When CsLiO (space group Cmce) is calculated with r2SCAN+rVV10, the quadrupole coupling size (Li) is 0.538 MHz, the highest NQR line (Li) is 0.271 MHz, the field gradient Vzz (O) is 3.01 ×10²¹ V/m², the field gradient's asymmetry (O) is 0.07, the quadrupole coupling size (O) is 1.87 MHz and the highest NQR line (O) is 0.559 MHz.
When Al₄AsSb₃ (space group I4̄2m) is calculated with PBEsol, the hole mass (harmonic mean over directions) is 0.183 m_e, the shear modulus (Hill average) is 30.87 GPa, the Young's modulus (Hill average) is 78.60 GPa, the elastic constant C11 is 86.27 GPa and the elastic constant C12 is 43.47 GPa.